MEAM (force field) run on MnFeCo2 (Imm2) (remark: without LO-TO splitting) finished: highest phonon wavenumber at q = 0 (without LO–TO splitting) = 320 cm-1